Computed values

Q: What does DFT-r2SCAN give for CaLuNi<sub>2</sub>Al<sub>4</sub> (space group Amm2)?
A: The plasma frequency is 4.19 eV, the rms Fermi velocity is 5.03 ×10⁵ m/s, the resistivity times mean free path is 15.1 ×10⁻¹⁶ Ω m², the lowest plasma frequency is 3.52 eV, the highest plasma frequency is 4.97 eV and the resistivity times mean free path along best axis is 11.6 ×10⁻¹⁶ Ω m².

Task: estimate the DFT-r2SCAN result for La<sub>6</sub>InSn (space group P4/mmm).
Answer: plasma frequency 3.36 eV, rms Fermi velocity 3.58 ×10⁵ m/s, resistivity times mean free path 16.6 ×10⁻¹⁶ Ω m², lowest plasma frequency 3.35 eV, highest plasma frequency 3.37 eV and resistivity times mean free path along best axis 16.6 ×10⁻¹⁶ Ω m²

Task: estimate the DFT-r2SCAN result for PdAu3In2 (space group C2/m).
Answer: plasma frequency 5.70 eV, rms Fermi velocity 9.01 ×10⁵ m/s, resistivity times mean free path 14.5 ×10⁻¹⁶ Ω m², lowest plasma frequency 4.89 eV, highest plasma frequency 6.19 eV and resistivity times mean free path along best axis 12.7 ×10⁻¹⁶ Ω m²

Task: estimate the r2SCAN+U+rVV10 result for NiOBr (space group P4/nmm).
Answer: plasma frequency 6.06 eV, rms Fermi velocity 8.25 ×10⁵ m/s, resistivity times mean free path 11.9 ×10⁻¹⁶ Ω m², lowest plasma frequency 0.11 eV, highest plasma frequency 7.42 eV and resistivity times mean free path along best axis 7.93 ×10⁻¹⁶ Ω m²

Q: What does DFT-r2SCAN give for Ti<sub>3</sub>TaNi<sub>12</sub> (space group P4/mmm)?
A: The plasma frequency is 2.50 eV, the rms Fermi velocity is 2.03 ×10⁵ m/s, the resistivity times mean free path is 18.1 ×10⁻¹⁶ Ω m², the lowest plasma frequency is 2.30 eV, the highest plasma frequency is 2.60 eV and the resistivity times mean free path along best axis is 15.7 ×10⁻¹⁶ Ω m².

Q: What does DFT-r2SCAN give for CaPdAu<sub>2</sub> (space group R-3m)?
A: The plasma frequency is 4.57 eV, the rms Fermi velocity is 7.32 ×10⁵ m/s, the resistivity times mean free path is 18.4 ×10⁻¹⁶ Ω m², the lowest plasma frequency is 3.98 eV, the highest plasma frequency is 4.83 eV and the resistivity times mean free path along best axis is 17.6 ×10⁻¹⁶ Ω m².

Task: estimate the DFT-r2SCAN result for RhIr<sub>2</sub>Ga<sub>8</sub> (space group C2/m).
Answer: plasma frequency 3.47 eV, rms Fermi velocity 5.75 ×10⁵ m/s, resistivity times mean free path 24.8 ×10⁻¹⁶ Ω m², lowest plasma frequency 3.02 eV, highest plasma frequency 3.81 eV and resistivity times mean free path along best axis 20.2 ×10⁻¹⁶ Ω m²

Task: estimate the DFT-r2SCAN result for YFe<sub>4</sub>As<sub>2</sub> (space group P4<sub>2</sub>/mnm).
Answer: plasma frequency 2.76 eV, rms Fermi velocity 3.17 ×10⁵ m/s, resistivity times mean free path 24.4 ×10⁻¹⁶ Ω m², lowest plasma frequency 2.33 eV, highest plasma frequency 3.46 eV and resistivity times mean free path along best axis 16.6 ×10⁻¹⁶ Ω m²

Q: What does DFT-r2SCAN give for Ti<sub>3</sub>Ir<sub>2</sub>Ga (space group P4/mmm)?
A: The plasma frequency is 3.53 eV, the rms Fermi velocity is 3.48 ×10⁵ m/s, the resistivity times mean free path is 14.8 ×10⁻¹⁶ Ω m², the lowest plasma frequency is 2.16 eV, the highest plasma frequency is 4.05 eV and the resistivity times mean free path along best axis is 11.0 ×10⁻¹⁶ Ω m².

Q: What does DFT-r2SCAN give for SrNiPdGa<sub>2</sub> (space group I-4m2)?
A: The plasma frequency is 5.38 eV, the rms Fermi velocity is 6.09 ×10⁵ m/s, the resistivity times mean free path is 11.0 ×10⁻¹⁶ Ω m², the lowest plasma frequency is 5.00 eV, the highest plasma frequency is 5.56 eV and the resistivity times mean free path along best axis is 9.80 ×10⁻¹⁶ Ω m².

Task: estimate the DFT-r2SCAN result for Ba3Au2Zn3 (space group Cmcm).
Answer: plasma frequency 2.66 eV, rms Fermi velocity 3.23 ×10⁵ m/s, resistivity times mean free path 25.7 ×10⁻¹⁶ Ω m², lowest plasma frequency 1.93 eV, highest plasma frequency 3.04 eV and resistivity times mean free path along best axis 19.6 ×10⁻¹⁶ Ω m²

Q: What does DFT-r2SCAN give for Sc2Pt2Zn15 (space group R-3m)?
A: The plasma frequency is 4.25 eV, the rms Fermi velocity is 5.31 ×10⁵ m/s, the resistivity times mean free path is 15.6 ×10⁻¹⁶ Ω m², the lowest plasma frequency is 3.89 eV, the highest plasma frequency is 4.89 eV and the resistivity times mean free path along best axis is 12.0 ×10⁻¹⁶ Ω m².

Q: What does DFT-r2SCAN give for UVP (space group Pnma)?
A: The plasma frequency is 2.45 eV, the rms Fermi velocity is 2.07 ×10⁵ m/s, the resistivity times mean free path is 18.2 ×10⁻¹⁶ Ω m², the lowest plasma frequency is 1.79 eV, the highest plasma frequency is 3.04 eV and the resistivity times mean free path along best axis is 12.1 ×10⁻¹⁶ Ω m².

Task: estimate the DFT-r2SCAN result for La<sub>5</sub>Ge<sub>3</sub> (space group P6<sub>3</sub>/mcm).
Answer: plasma frequency 1.73 eV, rms Fermi velocity 2.33 ×10⁵ m/s, lowest plasma frequency 1.64 eV and highest plasma frequency 1.89 eV

Q: What does DFT-r2SCAN give for ZrPdAl<sub>2</sub> (space group Pnma)?
A: The plasma frequency is 1.54 eV, the rms Fermi velocity is 3.19 ×10⁵ m/s, the resistivity times mean free path is 70.2 ×10⁻¹⁶ Ω m², the lowest plasma frequency is 1.25 eV, the highest plasma frequency is 1.79 eV and the resistivity times mean free path along best axis is 53.4 ×10⁻¹⁶ Ω m².

Q: What does DFT-r2SCAN give for Fe<sub>2</sub>Ni<sub>3</sub>Pd<sub>4</sub> (space group C2/m)?
A: The plasma frequency is 5.43 eV, the rms Fermi velocity is 4.03 ×10⁵ m/s, the resistivity times mean free path is 10.1 ×10⁻¹⁶ Ω m², the lowest plasma frequency is 4.67 eV, the highest plasma frequency is 6.15 eV and the resistivity times mean free path along best axis is 7.24 ×10⁻¹⁶ Ω m².